DFT results

Ga-I, -0.5% axial strain in the [100] direction / DFT-PBEsol / density: 6.075 g/cm³ / mean distance to the nearest neighbour: 2.479 Å / shortest distance from Ga to its first shell of neighbours: 2.479 Å / longest distance from Ga to its first shell of neighbours: 2.770 Å / mean transverse strain: 0.169 %; vs measured: unstrained Ga (Cmce): density 5.904 g/cm³ (near STP)
La₂Pt₃Zn [P6₃/mmc, #194] / DFT-r2SCAN / density: 12.94 g/cm³ / energy above competing phases: 65 meV/atom / cohesive energy: 5.44 eV/atom / states at Fermi level: 0.45 per eV per atom
CsZnCrSe₃ [Cmcm, #63] / r2SCAN+rVV10 / density: 5.22 g/cm³ / cohesive energy: 3.40 eV/atom
Au₂IBr [R3, #146] / optB86b-vdW / density: 7.37 g/cm³ / energy above competing phases: 104 meV/atom
Sb₂Te₂Se [P3̄m1, #164] / r2SCAN+D4 / density: 6.07 g/cm³ / energy above competing phases: -10 meV/atom
Cu₂ZnO₃ [I4̄m2, #119] / DFT-r2SCAN / density: 5.98 g/cm³ / energy above competing phases: 45 meV/atom / cohesive energy: 3.98 eV/atom
LaGdAc2O6 [Pm] / DFT-r2SCAN / density: 8.34 g/cm³ / energy above competing phases: 28 meV/atom / cohesive energy: 6.83 eV/atom
KClO4 [I41/a] / rev-vdW-DF2 / density: 2.56 g/cm³; vs measured: KClO4 (orthorhombic, Pnma): density 2.52 g/cm³
BeH₂ [I4̄2d, #122] / DFT-PBE / density: 0.74 g/cm³ / cohesive energy: 2.81 eV/atom; vs measured: BeH2 (amorphous): density 0.65 g/cm³ (298 K)
MnPtSb [F4̄3m, #216] / DFT-r2SCAN / density: 10.30 g/cm³ / energy above competing phases: -40 meV/atom / cohesive energy: 4.43 eV/atom / states at Fermi level: 0.30 per eV per atom; vs measured: density 10.38 g/cm³ (C1b, slowly cooled from 850 C, ordered)
MgZnNBr [Cmcm, #63] / DFT-r2SCAN / density: 4.22 g/cm³ / energy above competing phases: 29 meV/atom / cohesive energy: 3.20 eV/atom
BiGeTe₃ [R3̄, #148] / DFT (LDA) / density: 7.03 g/cm³ / states at Fermi level: 0.00 per eV per atom